DFT results

Formula  Symmetry  Case  Method  Remark  Result
intermetallic KOs₂In₆Sn₃  P6/mmm  -  r²SCAN  -  volumetric mass density 8.12 g cm⁻³; cohesive energy 3.49 eV per atom; DOS at EF 0.22 per eV per atom
YBeBN  P4/nmm  -  PBE  -  G 130 GPa; Young's modulus 305 GPa
intermetallic WIr₂Ti  P4/mmm  -  PET-MAD-S 1.6 (machine-learned potential)  without LO-TO splitting  highest-frequency Γ mode without LO–TO splitting 270 cm-1
intermetallic NaPb₃Bi  I4mm  -  r²SCAN  -  calculated energy band gap 0.00 eV
GaAlBAs₃(112̄0) slab  P3m1  3.8 Å film  PBE  -  surface energy γ 0.37 J/m^2
titanium niobium carbide TiNbC₂  P4/mmm  -  PET-OMAD-S (machine-learned potential)  -  cell volume per atom 10.5 A^3/atom
Li₂MnOS  I4/mmm  -  a study of an altermagnet's splitting in HSE06 (with r2SCAN's k-mesh correction)  -  average altermagnetic spin splitting (HSE06) 0.111 eV
thallium zinc chloride Tl₄ZnCl₆  Pmn2₁  -  r2SCAN+rVV10  -  volumetric mass density 5.86 g cm⁻³; signed distance to the hull of all other phases (positive above) 18 meV per atom; cohesive energy 3.01 eV per atom
strontium scandium ruthenium oxide Sr₂ScRuO₆  P2₁/c  -  r²SCAN  -  saturation magnetic polarisation Js 0.00 T
infinite-layer SrFeO₂  -  -  r2SCAN+rVV10  -  calculated energy band gap 0.41 eV
strontium carbonate  Ama2  -  r²SCAN  -  total magnetic moment per atom 0.00 μ_B/atom
CsOsO₃F₃  P1̄  -  r2SCAN+rVV10  -  total magnetic moment per atom 0.00 μ_B/atom